First-principles data

r²SCAN run on Mg2GeSiN4 (space group Pmn21) (remark: or more) finished: effective hole mass mh* along the direction of largest mass = 50 m₀